DFT results

orthorhombic Hf3TaNi2 (Fmm2, No. 42) was studied in r2SCAN, where its energy above the convex hull equals 48 meV atom⁻¹, its cohesion energy equals 6.35 eV/atom, its density of states at the Fermi energy equals 0.74 per eV per atom, its unenhanced Sommerfeld coefficient γ equals 10.50 mJ/(mol K²), its calculated density equals 13.57 g/cc and its formation enthalpy with spin-orbit coupling equals -0.295 eV/atom.
monoclinic LaFeN3 (P21/m, No. 11) was studied in r2SCAN, where its energy above the convex hull equals 195 meV atom⁻¹, its cohesion energy equals 5.21 eV/atom, its density of states at the Fermi energy equals 0.05 per eV per atom, its unenhanced Sommerfeld coefficient γ equals 0.60 mJ/(mol K²) and its calculated density equals 5.99 g/cc.
monoclinic ordered YTa0.5Nb0.5O4 (C2, No. 5) was studied in r2SCAN, where its average linear thermal expansion coefficient at 300 K equals 7.723 ppm/°C, its average Grüneisen parameter at 300 K equals 1.423, its isobaric heat capacity at 300 K equals 114.42 J/(mol K) and its entropy at 298.15 K equals 112.02 J/(mol K).
Within r2SCAN, orthorhombic Cr2NiPt5 (Pbam, No. 55) is found to have an energy above the convex hull of 28 meV atom⁻¹, a cohesion energy of 5.32 eV/atom, a density of states at the Fermi energy of 0.78 per eV per atom, an unenhanced Sommerfeld coefficient γ of 14.80 mJ/(mol K²), a calculated density of 16.5 g/cc and a formation enthalpy with spin-orbit coupling of -0.301 eV/atom.
Sr2CuO3 (Immm) (+2.4% biaxial strain in the (001) plane, other dimensions held) was studied in PBEsol+DMFT, where its coefficient of the T-linear term in the electronic heat capacity equals 2.586 mJ/(mol K²).
Within r2SCAN+U+rVV10, NH4V(NH3)O(PO4) (P21) is found to have a CV,m at 50 K of 26 J/(mol K), a CV,m at 100 K of 74 J/(mol K), a CV,m at 200 K of 147 J/(mol K), a CV,m at 298 K of 190 J/(mol K), a CV,m at 600 K of 267 J/(mol K) and a CV,m at 1000 K of 317 J/(mol K).
Within r2SCAN, tetragonal LaAu2Ge3 (I4/mmm, No. 139) is found to have an energy above the convex hull of 81 meV atom⁻¹, a cohesion energy of 4.19 eV/atom, a density of states at the Fermi energy of 0.31 per eV per atom, an unenhanced Sommerfeld coefficient γ of 4.44 mJ/(mol K²), a calculated density of 9.82 g/cc and a formation enthalpy with spin-orbit coupling of -0.473 eV/atom.
Within r2SCAN, monoclinic Ca4MgRu (C2/c, No. 15) is found to have an energy above the convex hull of 79 meV atom⁻¹, a cohesion energy of 2.68 eV/atom, a density of states at the Fermi energy of 0.69 per eV per atom, an unenhanced Sommerfeld coefficient γ of 9.78 mJ/(mol K²) and a calculated density of 2.53 g/cc.
Within a learned potential, quasi-harmonic to first order, at constant pressure, without any electrons' part, on a structure that the potential relaxed and DFT didn't, tetragonal Ni11Ir (P4/mmm, No. 123) is found to have a constant-pressure heat capacity at 300 K from a machine-learning potential of 282 J/(mol K).
Within r2SCAN, rhombohedral SrIr3 (R-3m, No. 166) is found to have an energy above the convex hull of 86 meV atom⁻¹, a cohesion energy of 5.99 eV/atom, a density of states at the Fermi energy of 0.98 per eV per atom, an unenhanced Sommerfeld coefficient γ of 9.28 mJ/(mol K²), a calculated density of 14.82 g/cc and a formation enthalpy with spin-orbit coupling of -0.212 eV/atom.
trigonal SrGaIrO6 (P312, No. 149) was studied in r2SCAN, where its energy above the convex hull equals 76 meV atom⁻¹, its cohesion energy equals 4.80 eV/atom, its density of states at the Fermi energy equals 0.40 per eV per atom, its unenhanced Sommerfeld coefficient γ equals 8.46 mJ/(mol K²), its calculated density equals 6.02 g/cc and its formation enthalpy with spin-orbit coupling equals -1.611 eV/atom.
Ba2SrBiO5 (Cmc21) was studied in r2SCAN, where its energy above the convex hull equals 91 meV atom⁻¹, its cohesion energy equals 4.80 eV/atom, its density of states at the Fermi energy equals 0.09 per eV per atom, its unenhanced Sommerfeld coefficient γ equals 1.89 mJ/(mol K²), its calculated density equals 6.58 g/cc and its formation enthalpy with spin-orbit coupling equals -2.265 eV/atom.
Within r2SCAN, rhombohedral Mn(H2PO2)2 (R-3, No. 148) is found to have a CV,m at 50 K of 43 J/(mol K), a CV,m at 100 K of 82 J/(mol K), a CV,m at 200 K of 120 J/(mol K), a CV,m at 298 K of 146 J/(mol K), a CV,m at 600 K of 202 J/(mol K) and a CV,m at 1000 K of 236 J/(mol K).
Within PBEsol+DMFT, monoclinic Mg2NbO3 (C2/m, No. 12) is found to have a coefficient of the T-linear term in the electronic heat capacity of 16.794 mJ/(mol K²).
tetragonal La2PdPt4Si3 (P-4m2, No. 115) was studied in r2SCAN, where its energy above the convex hull equals 80 meV atom⁻¹, its cohesion energy equals 5.93 eV/atom, its density of states at the Fermi energy equals 0.56 per eV per atom, its unenhanced Sommerfeld coefficient γ equals 13.3 mJ/(mol K²), its calculated density equals 11.07 g/cc and its formation enthalpy with spin-orbit coupling equals -1.049 eV/atom.
Nb4Mn4Ru4Al3Ga (P-43m) was studied in PBEsol+DMFT, where its coefficient of the T-linear term in the electronic heat capacity equals 95.82 mJ/(mol K²).
monoclinic ZrTeSeS (P21/m, No. 11) was studied in r2SCAN+rVV10, where its lattice vibrational entropy at 50 K equals 17.2 J/(mol K), its lattice vibrational entropy at 100 K equals 50.0 J/(mol K), its lattice vibrational entropy at 200 K equals 102.8 J/(mol K), its lattice vibrational entropy at 298 K equals 139.2 J/(mol K), its lattice vibrational entropy at 600 K equals 206.4 J/(mol K) and its lattice vibrational entropy at 1000 K equals 257.2 J/(mol K).
Zn2SeS (P3m1) was studied in r2SCAN, where its CV,m at 50 K equals 28.0 J/(mol K), its CV,m at 100 K equals 58.8 J/(mol K), its CV,m at 200 K equals 84.8 J/(mol K), its CV,m at 298 K equals 92.4 J/(mol K), its CV,m at 600 K equals 98.0 J/(mol K) and its CV,m at 1000 K equals 99.2 J/(mol K).
Within r2SCAN, orthorhombic La2Pt3Ga (Fmmm, No. 69) is found to have an energy above the convex hull of 41 meV atom⁻¹, a cohesion energy of 5.75 eV/atom, a density of states at the Fermi energy of 0.55 per eV per atom, an unenhanced Sommerfeld coefficient γ of 7.86 mJ/(mol K²), a calculated density of 11.34 g/cc and a formation enthalpy with spin-orbit coupling of -1.102 eV/atom.
Within PBEsol+DMFT, a film with its surfaces parallel to the (110) planes of ZrTiCu (thickness t ≈ 9 Å) is found to have a coefficient of the T-linear term in the electronic heat capacity of 14.883 mJ/(mol K²).
Within PBEsol+DMFT, the (101) surface of tetragonal VMo4GeSi2 (I4/mcm, No. 140) (6.5 Å slab) is found to have a coefficient of the T-linear term in the electronic heat capacity of 21.848 mJ/(mol K²).
tetragonal Zr5VFe4 (P4/mmm, No. 123) was studied in r2SCAN, where its energy above the convex hull equals 96 meV atom⁻¹, its cohesion energy equals 5.20 eV/atom, its density of states at the Fermi energy equals 0.47 per eV per atom, its unenhanced Sommerfeld coefficient γ equals 11.0 mJ/(mol K²) and its calculated density equals 7.19 g/cc.
Within r2SCAN, tetragonal TaMn2Fe5 (I4/mmm, No. 139) is found to have a cohesion energy of 4.65 eV/atom, a density of states at the Fermi energy of 0.63 per eV per atom, an unenhanced Sommerfeld coefficient γ of 11.84 mJ/(mol K²), a calculated density of 9.13 g/cc and a formation enthalpy with spin-orbit coupling of 0.064 eV/atom.
Within r2SCAN, YPt2Sn2 (P4/nmm) is found to have an energy above the convex hull of 123 meV atom⁻¹, a cohesion energy of 5.23 eV/atom, a density of states at the Fermi energy of 0.49 per eV per atom, an unenhanced Sommerfeld coefficient γ of 5.75 mJ/(mol K²), a calculated density of 10.94 g/cc and a formation enthalpy with spin-orbit coupling of -0.804 eV/atom.